At the r2SCAN+rVV10 with HSE06 band edges level, F-43m GaSb(100) on F-43m InAs(100), fit 3 (remark: this method missed its lab check) shows a conduction band offset E_c(GaSb) − E_c(InAs) of 0.90 eV. Measurements on the interface of InAs with GaSb find a conduction band offset of 0.88 eV (GaSb's edge is the higher, 300 K).
At the r2SCAN+rVV10 level, cubic CdSe(111)A on a rhombohedral B(10-11) substrate shows a shortest nearest-neighbor distance across the interface of 2.06 Å and an interfacial dipole energy of -0.730 eV.
According to r²SCAN, NbRhGa (P-62m) has a worst-axis ρ_0λ of 31.2 ×10⁻¹⁶ Ω m².
According to r²SCAN, BaMg11Al (C2/m, No. 12) has a Mg–Al nearest-neighbor distance of 2.93 Å, a smallest magnesium–magnesium separation d_min of 2.93 Å and a Ba–Mg nearest-neighbor distance of 3.72 Å.